Calculated properties

La4Ga3Si (Pmm2) was studied in r²SCAN, where its atomic volume equals 28 A^3/atom. Within r2SCAN+rVV10, Na2USnTe4 (P2/m) is found to have a 5s-projected electron count per Te site in the occupied bands of 1.7, a mean energy of the filled tellurium 5s states measured from the valence band edge of -10.80 eV, a 5p-projected electron count per Te site in the occupied bands of 4.6 and a mean energy of the filled tellurium 5p states measured from the valence band edge of -2.28 eV. Within HSE, monoclinic Cr3Fe2MgO8 (Cm, no. 8) is found to have a largest sphere-integrated Fe moment magnitude of 4.03 μB, a largest sphere-integrated Cr moment magnitude of 2.48 μB and a largest sphere-integrated O moment magnitude of 0.10 μB. monoclinic SnAg2BaSe2S2 (C2, no. 5) was studied in r2SCAN+rVV10, where its stiffness coefficient c46 equals -0.8 GPa. Within r²SCAN, trigonal SrGeTeO6 (P-31c, no. 163) is found to have a nearest-neighbour Ge–O distance of 1.90 angstrom, a nearest-neighbour Te–O distance of 1.93 angstrom and a nearest-neighbour Sr–O distance of 2.54 angstrom. tetragonal Ga2Ba3O6 (I4/mmm, no. 139) was studied in r²SCAN, where its nearest-neighbour Ga–O distance equals 1.87 angstrom and its nearest-neighbour Ba–O distance equals 2.74 angstrom. monoclinic sodium hydroselenide (P21/m, no. 11) was studied in r2SCAN+D3(BJ) (remark: doubtful), where its orientationally averaged effective hole mass (harmonic average) equals 0.689 m_0. The (211) facet of orthorhombic CoUGe (Pnma, no. 62) was studied in r²SCAN, where its surface energy equals 1.4 J m-2. Within r²SCAN, tetragonal RuGaBiO6 (P42nm, no. 102) (at 600 K) is found to have a lattice contribution to the thermal conductivity parallel to a of 4.5 W/(m K), a lattice contribution to the b-axis thermal conductivity of 4.5 W/(m K) and a c-axis lattice thermal conductivity of 5.6 W/(m K). Within r2SCAN+rVV10, tetragonal AlGaK2Te4 (I-4, no. 82) is found to have a m_e* (DOS) of 2.3 m_0, an effective density of states at the conduction band edge at 300 K of 9e+19 per cm³, an energy difference between the first and second conduction bands of 0.90 eV, a hole effective mass m_p* of 0.55 m_0, a hole DOS effective mass of 0.56 m_0 and a N_v at 300 K of 1.1e+19 per cm³. Nb3Mn (P4/nmm) was studied in PET-OMat-S (machine-learned potential) (remark: not the ground state; without LO-TO splitting), where its highest optical phonon frequency at Γ equals 230 cm-1. monoclinic InNa3K2Cl6 (C2/m, no. 12) was studied in r2SCAN+rVV10, where its energy above the convex hull equals 44 meV atom⁻¹, its crystal binding energy relative to isolated atoms equals 3.28 eV atom⁻¹ and its D_calc equals 2.54 g/cm³. GeSSe (I212121) was studied in M06-2X, where its theoretical VBM–CBM gap equals 5.5 eV. CuPt-ordered In2PAs was studied in r²SCAN, where its bulk modulus B equals 63 GPa. amorphous Ga91In9 oxide was studied in r²SCAN (remark: a learned potential made the glass), where its DC dielectric constant equals 11.224. Within r2SCAN+rVV10, a self-trapped hole in AgCdInSe3 (Cm) (remark: no self-trapped carrier was found) is found to have an energy gain of the trapped state over the delocalized state of 0.00 eV. Within r²SCAN, trigonal CrZnTeO6 (P-31c, no. 163) is found to have an ab-plane hole mass of 3.7 m_0 and an effective hole mass along the crystallographic c axis of 4.3 m_0. Within HSE, monoclinic AuRb3HCl (P21/m, no. 11) is found to have a theoretical smallest direct gap of 3.27 eV, a theoretical E_g^SOC of 3.13 eV and a theoretical smallest direct gap including spin–orbit coupling (SOC) of 3.18 eV. Within r2SCAN+U, triclinic InVO5P (P-1, no. 2) is found to have an energy above the convex hull of 0.0 meV atom⁻¹ and a D_calc of 4.93 g/cm³. tetragonal Ni2Pd9Se (P4/mmm, no. 123) (on the lattice of Pd9Ni2Te) was studied in PBEsol+DMFT, where its maximum dynamically screened moment of a d shell in the paramagnetic state equals 0.767 μB and its maximum instantaneous local moment of a d shell equals 1.044 μB. Within r2SCAN+rVV10, rhombohedral Ra2AsI (R-3m, no. 166) is found to have an ab-plane hole mass of 5.5 m_0 and an effective hole mass along the crystallographic c axis of 15 m_0. Within r2SCAN and r2SCAN+rVV10, tetragonal Cd2TeS (P-4m2, no. 115) (remark: signs depend on the cell's orientation) is found to have an electronic contribution to the electro-optic coefficient r51 of -2.73 pm/V and an electronic contribution to the electro-optic coefficient r13 of -2.70 pm/V. Within r2SCAN+U, MgV4O10 (P-1) is found to have a m_e* (DOS) of 2.3 m_0, an effective density of states at the conduction band edge at 300 K of 8.5e+19 per cm³, an E(next same-spin CB) − E(lowest CB) of 0.28 eV, an E_CBM(opposite spin) − E_CBM of 0.51 eV, a hole effective mass m_p* of 3.4 m_0 and a hole DOS effective mass of 3.9 m_0. Within r²SCAN, HfTiRh (P4/nmm) (remark: metallic, and in good metals electrons carry most of the heat) is found to have a Pugh's ratio B/G of 2.23, a longitudinal acoustic velocity of 4.93 km/s, a transverse acoustic velocity of 2.61 km/s, an average speed of sound of 2.92 km/s, a Debye temperature (Θ_D) of 338 K and a glass limit of κ_lat of 0.86 W/(m K).